r²SCAN run on TaCo2Ni (P4/mmm, tetragonal) finished: distance between the nearest cobalt and nickel atoms = 2.54 Å, distance between the nearest tantalum and cobalt atoms = 2.54 Å
r²SCAN run on Sr2Ir2Al (Immm, orthorhombic) finished: distance between the nearest iridium and aluminum atoms = 2.56 Å, distance between the nearest strontium and iridium atoms = 3.12 Å
r²SCAN run on LiPd2Tl (I4/mmm, tetragonal) finished: distance between the nearest lithium and palladium atoms = 2.80 Å, distance between the nearest palladium and thallium atoms = 2.80 Å
r²SCAN run on Ba2Pd3Zn5 (Ibam, orthorhombic) finished: distance between the nearest palladium and zinc atoms = 2.57 Å, distance between the nearest barium and palladium atoms = 3.34 Å
r2SCAN+rVV10 run on BaAg2SiSe2S2 (C2) finished: distance between the nearest silicon and sulfur atoms = 2.13 Å, distance between the nearest silicon and selenium atoms = 2.28 Å, distance between the nearest silver and sulfur atoms = 2.50 Å, distance between the nearest barium and sulfur atoms = 3.31 Å
r²SCAN run on BaRuAgP (P4/nmm) finished: distance between the nearest ruthenium and phosphorus atoms = 2.32 Å, shortest Ag–Ag distance = 2.85 Å, distance between the nearest barium and phosphorus atoms = 3.34 Å
r²SCAN run on YZr2Pd9 (P4/mmm, tetragonal) finished: distance between the nearest zirconium and palladium atoms = 2.78 Å, shortest Pd–Pd distance = 2.82 Å, distance between the nearest yttrium and palladium atoms = 2.85 Å
r²SCAN run on Pt3Ge (I4/mcm, tetragonal) finished: distance between the nearest platinum and germanium atoms = 2.50 Å